Sr2LiAgIn4Sn2 (Amm2), 1 + 1 superlattice / r²SCAN / N(E) within ~0.4 eV of EF: 0.216 states/eV per atom
TiSn2Pt2Te10 (P3m1) / DFT-LDA / N(E) within ~0.4 eV of EF: 0.516 states/eV per atom
Ag2Cu7 (R-3) / DFT-LDA / N(E) within ~0.4 eV of EF: 0.289 states/eV per atom
Fe4Co6AlGa (C2/m) / GGA-PBEsol / N(E) within ~0.4 eV of EF: 0.686 states/eV per atom / spin polarization near EF: -39.94 % / largest local magnetic moment (spin contribution): 2.717 μB / energy relative to the composition-weighted average of Fe2Co3Al and Fe2Co3Ga in their Cmmm forms: -0.031 meV atom⁻¹
Zn3Ga3Al (R-3), neutral interstitial He (He(i)), 28-atom cell / r2SCAN+SOC / N(E) within ~0.4 eV of EF: 0.266 states/eV per atom
TaNi7As2 (I4/mmm), neutral Ta-on-Ni antisite (12-fold site), 50-atom cell / r2SCAN+rVV10 / N(E) within ~0.4 eV of EF: 0.587 states/eV per atom
MgLaAg (P31m), Cd substituting for Ag (CdAg) (next to 3 La and 6 Mg), 1 in 9 / GGA-PBEsol / N(E) within ~0.4 eV of EF: 0.949 states/eV per atom
ordered WGe0.5Si1.5 (P2_1/m) / HSE / N(E) within ~0.4 eV of EF: 0.077 states/eV per atom
PtZr3SSe7 (P3m1) / DFT-LDA / N(E) within ~0.4 eV of EF: 0.204 states/eV per atom
Ir2Ga5 (C2/c), -2% uniaxial strain along [010] / HSE03 / N(E) within ~0.4 eV of EF: 0.146 states/eV per atom / E_strain: 4.005 meV atom⁻¹ / uniaxial tensile stress (negative in compression): -3.965 GPa
Mn2Ni3Si (P63/mmc) / HSE03 / N(E) within ~0.4 eV of EF: 0.349 states/eV per atom / spin polarization near EF: 0.32 % / largest local magnetic moment (spin contribution): 4.230 μB
Hf4C (Pm-3m) / HSE03 / N(E) within ~0.4 eV of EF: 1.032 states/eV per atom